[MS2] cubic lithium antimonide, (001)-plane biaxial strain: -1.6%: calculated band-gap energy = 0.9 eV; vs experiment: unstrained Li3Sb (β, Fm-3m): band gap 1.25 eV
[hybrid DFT (HSE06)] K2Al2Si3O10 in Fdd2: calculated band-gap energy = 6.5 eV